crystal, symmetry, method, remark, magnetic moment [μB per formula unit]
Sn₂VHfS₈, No. 12, r2SCAN, another spin order may be lower, 1.01
CdRh₂Te, No. 225, r2SCAN, -, 0.00
PrLiAsH, No. 129, r2SCAN, 4f moments left out, 0.00
Be₃Cu₂Te₄, No. 215, r2SCAN, -, 0.00
hexagonal Mn5Si3, P63/mcm, r2SCAN, -, 14.03
BeIrB, No. 31, r2SCAN, -, 0.00
ErAuCu4, F-43m, HSE06, other calculations of this phase find no net moment, 3.32
Pt₂CoCr, No. 123, PBEsol, doubtful, 1.12
MnInO₅B, No. 52, r2SCAN+U, -, 3.00
AlNiFePt, No. 216, PBE, another spin order may be lower, 3.40
antifluorite dimagnesium carbide, -, r2SCANh, -, 0.00
Ga₂Cd₂AgLiS₆, No. 7, HSE06, -, 0.00
Mg₂La, No. 194, r2SCAN, -, 0.00
Ni₉ZrMg₂, No. 166, r2SCAN, -, 2.63
MnV₃Zr₂, No. 166, PBE, -, 0.00
Li₄ON₂, No. 123, r2SCAN, -, 0.00